Within G₀W₀@HSE06 with spin-orbit coupling, Li2Hg2Te3 [R-3m] (start: HSE06) is found to have a margin of the class by G0W0 of 0.32 eV, an inversion energy by G0W0 (negative if inverted) of -0.32 eV and a lasting inversion energy by G0W0 of -0.32 eV.